Crystal; Space group; Case; Theory; Theoretical absorption onset offset E_onset − Eg including SOC [eV]; Refractive index at 589 nm including spin-orbit coupling; Birefringence Δn at 589 nm including spin-orbit coupling
Ge2As2Se5; P-3m1; gap: HSE06, wavelength: 589, thickness: 500; an independent-particle absorption spectrum with spin-orbit coupling (r2SCAN, with HSE06's shift); 0.02; 5.34; 1.452